Simulation summary

With PBEsol, we obtain for Ba2N in R-3m a unit cell volume (hexagonal axes, 9 atoms) of 302.2 Å³.